First-principles data

According to r2SCAN meta-GGA, In4GaN4Sb in R3m has a formation energy of -0.06 eV per atom.
At the r2SCAN meta-GGA level, Ti2Co3Ir2Pt in C2/m shows a formation energy of -0.45 eV per atom.
At the r2SCAN meta-GGA level, a disordered solid solution of Zn0.1Mg0.9SiAs2 in I-42d shows a formation energy of -0.40 eV per atom.
At the r2SCAN meta-GGA level, BaMg2InSi in I4mm shows a formation energy of -0.40 eV per atom.
According to rev-vdW-DF2, Hf2ZrAl in P4/mmm has a formation energy of -0.27 eV per atom.
According to MS-B86bl, Ta2WAl in P4/mmm (remark: doubtful: it includes the strain energy of another functional's geometry) has a formation energy of -0.11 eV per atom.
According to DFT (PBEsol), HfCo2Si2 in I4/mmm has a formation energy of -0.83 eV per atom.
At the DFT (PBEsol) level, AgAlGeO4 in I-4 shows a formation energy of -1.79 eV per atom.
At the r2SCAN+rVV10 level, Cs2PaI4Br2 in C2/m shows a formation energy of -1.65 eV per atom.
At the r2SCAN+rVV10 level, KAgPb2I6 in R3 shows a formation energy of -0.78 eV per atom.
According to rev-vdW-DF2, Pt3S5Se in R3 has a formation energy of -0.46 eV per atom.
According to r2SCAN meta-GGA, Na3Tl2RuO6 in C2/m has a formation energy of -1.27 eV per atom.